Simulation summary

We ran PET-OMAD-S (machine-learned potential) on V2AlC in R-3m and found that its unit cell volume (hexagonal axes) is 141.6 Å³ and its number of formula units Z is 3.